Computed values

Within mBEEF, a substitutional Ge impurity at the Bi site in Ag4BiSb (F-43m) (1/4 substitution) (remark: doubtful: it includes the strain energy of another functional's geometry) is found to have a substitution energy of 0.4 eV.
Within PET-OMat-S (machine-learned potential), Hf2Mn6B (Fm-3m) is found to have an energy of formation of -0.1 eV per atom.
Within r2SCAN, C14 LaOs2 is found to have a states at the Fermi level of 0.95 per eV per atom.
Within r2SCAN, Tl2Pd2US4 (C2/m) is found to have an electrons per atom (filled shells, Tl 6s) of 1.9, a band centre from the Fermi level (filled shells, Tl 6s) of -5.07 eV, an electrons per atom (filled shells, Tl 6p) of 0.9, an electrons per atom (filled shells, Pd 4d) of 9.1, a band centre from the Fermi level (filled shells, Pd 4d) of -2.65 eV and an electrons per atom (filled shells, U 6d) of 2.6.